crystal	space group	theory	result
Ga8AuMg2	P4/mmm	r2SCAN	orbital-resolved DOS at EF for Au 5d (eV⁻¹ per Au atom) 0.12; orbital-resolved DOS at EF for Ga 4s (eV⁻¹ per Ga atom) 0.14; orbital-resolved DOS at EF for Ga 4p (eV⁻¹ per Ga atom) 0.33
AlGa2Pt2NiTi3	Amm2	r2SCAN	orbital-resolved DOS at EF for Ti 3d (eV⁻¹ per Ti atom) 0.36; orbital-resolved DOS at EF for Ni 3d (eV⁻¹ per Ni atom) 0.17; orbital-resolved DOS at EF for Pt 5d (eV⁻¹ per Pt atom) 0.20; orbital-resolved DOS at EF for Ga 4s (eV⁻¹ per Ga atom) 0.019; orbital-resolved DOS at EF for Ga 4p (eV⁻¹ per Ga atom) 0.055; orbital-resolved DOS at EF for Al 3p (eV⁻¹ per Al atom) 0.053
Ti6MoBi2	P-62m	r2SCAN	orbital-resolved DOS at EF for Ti 3d (eV⁻¹ per Ti atom) 0.94; orbital-resolved DOS at EF for Mo 4d (eV⁻¹ per Mo atom) 0.37; orbital-resolved DOS at EF for Bi 6s (eV⁻¹ per Bi atom) 0.004; orbital-resolved DOS at EF for Bi 6p (eV⁻¹ per Bi atom) 0.086
Ir2TaHfSr	I-4m2	r2SCAN	orbital-resolved DOS at EF for Sr 4d (eV⁻¹ per Sr atom) 0.41; orbital-resolved DOS at EF for Hf 5d (eV⁻¹ per Hf atom) 0.69; orbital-resolved DOS at EF for Ta 5d (eV⁻¹ per Ta atom) 0.99; orbital-resolved DOS at EF for Ir 5d (eV⁻¹ per Ir atom) 0.22
Pu2CsF8	C2/m	r2SCAN+U	orbital-resolved DOS at EF for Pu 6d (eV⁻¹ per Pu atom) 0.020; orbital-resolved DOS at EF for Pu 5f (eV⁻¹ per Pu atom) 3.53; orbital-resolved DOS at EF for F 2p (eV⁻¹ per F atom) 0.042
La3CSb	Cmcm	r2SCAN+rVV10	orbital-resolved DOS at EF for La 5d (eV⁻¹ per La atom) 0.86; orbital-resolved DOS at EF for La 4f (eV⁻¹ per La atom) 0.057; orbital-resolved DOS at EF for C 2p (eV⁻¹ per C atom) 0.15; orbital-resolved DOS at EF for Sb 5s (eV⁻¹ per Sb atom) 0.006; orbital-resolved DOS at EF for Sb 5p (eV⁻¹ per Sb atom) 0.071
PdRhScSb	F-43m	r2SCAN	orbital-resolved DOS at EF for Sc 3d (eV⁻¹ per Sc atom) 0.42; orbital-resolved DOS at EF for Rh 4d (eV⁻¹ per Rh atom) 0.61; orbital-resolved DOS at EF for Pd 4d (eV⁻¹ per Pd atom) 0.32; orbital-resolved DOS at EF for Sb 5s (eV⁻¹ per Sb atom) 0.049; orbital-resolved DOS at EF for Sb 5p (eV⁻¹ per Sb atom) 0.47
Sc2MgGa3	Fmmm	r2SCAN	orbital-resolved DOS at EF for Sc 3d (eV⁻¹ per Sc atom) 0.89; orbital-resolved DOS at EF for Ga 4s (eV⁻¹ per Ga atom) 0.022; orbital-resolved DOS at EF for Ga 4p (eV⁻¹ per Ga atom) 0.22